Calculated properties

Calculations on ZrCoGa2 in Cmcm with vdW-DF2 yield a unit cell volume (Z = 4) of 265.8 Å³. With SevenNet-l3i5 (machine-learned potential), we obtain for Co2BeO3 in Imm2 a conventional cell volume (Z = 2) of 126.4 Å³.